DFT results

According to r²SCAN, Mg3HfPt2 (Pmc21) has a conventional cell volume of 221.4 Å³, a number of atoms in the cell of 12 and a volume per atom of 18.45 Å³. At the GGA-PBEsol level, Pb7Se6Te (C2/m) shows a unit-cell volume (28 atoms) of 815.8 Å³. At the PET-OMat-S (machine-learned potential) level, GdYGe2 (Amm2) shows a cell volume V of 187.7 Å³, a number of formula units Z of 2 and a volume per atom of 23.47 Å³. According to r²SCAN, YMgPd2 (Fm-3m) has a volume of the conventional unit cell (Z = 4) of 303.0 Å³. According to r²SCAN, NaNbTeO6 (R3) has a volume of the conventional unit cell (hexagonal axes, Z = 3) of 332.9 Å³ and a volume per atom of 12.33 Å³. According to r²SCAN, LiTaIrAl (F-43m) has a unit-cell volume of 230.4 Å³ and a number of atoms in the cell of 16. According to GFN1-xTB (tight binding), B2NP (P-6m2) (remark: doubtful: it relaxed to a cell whose proportions differ from the given one's by over 8%) has a volume of the unit cell of 51.84 Å³ and a number of atoms in the cell of 4. At the MS-B86bl level, Ba2PbF6 (Immm) shows a unit cell volume of 355.0 Å³ and a number of formula units Z of 2. According to r²SCAN+rVV10, BiIn4Te3 (R-3m) has a unit cell volume (hexagonal axes, Z = 3) of 715.2 Å³. According to HSE, IrGe2 (Pnnm) has a volume of the conventional unit cell of 101.8 Å³ and a number of atoms in the cell of 6. At the r²SCAN level, AgPt3O6 (Cmmm) shows a unit cell volume of 233.8 Å³, a number of atoms in the cell of 20 and a volume per atom of 11.69 Å³. At the r²SCAN+rVV10 level, NiCo2MnNb2O9 (P-3) shows a conventional cell volume of 321.9 Å³ and a number of atoms in the cell of 30. According to r²SCAN, ordered Hg0.5Cd0.5Te (R3m) has a cell volume (hexagonal axes, 12 atoms) of 424.9 Å³. At the r²SCAN level, Mn2Ni3AuIn2 (P-4m2) shows a cell volume V (8 atoms) of 117.8 Å³. According to r²SCAN, TeS (P63mc) has a conventional cell volume (Z = 2) of 159.2 Å³ and a volume per atom of 39.79 Å³. According to r²SCAN+rVV10, KLaS2 (potassium lanthanum sulfide) (P63/mmc) has a cell volume V of 230.2 Å³ and a number of formula units Z of 2. At the ωB97X level, NaCd2InSe2S2 (Fmm2) shows a cell volume V (32 atoms) of 888.1 Å³ and a volume per atom of 27.75 Å³. At the GGA-PBEsol level, AuAgSn8 (C222) shows a unit cell volume (20 atoms) of 496.5 Å³ and a volume per atom of 24.82 Å³. According to r²SCAN+rVV10, CsBiSnCl6 (P312) has a cell volume (Z = 1) of 332.6 Å³. At the r²SCAN+rVV10 level, Ba2Ru3ZnP4 (P42/mcm) shows a conventional cell volume (Z = 2) of 397.8 Å³ and a volume per atom of 19.89 Å³. At the HSE level, HfV2C2 (Immm) shows a volume of the conventional unit cell (10 atoms) of 118.6 Å³. According to MACE-MPA-0 (machine-learned potential), RuCoAl (Cmcm) has a volume of the conventional unit cell (12 atoms) of 155.5 Å³ and a volume per atom of 12.96 Å³. According to r²SCAN, Li4SeO5 (C2/c) has a volume of the unit cell (Z = 4) of 384.0 Å³ and a volume per atom of 9.600 Å³. According to HISS, InGa2AlN2As2 (Pm) has a unit cell volume of 135.9 Å³ and a number of formula units Z of 1.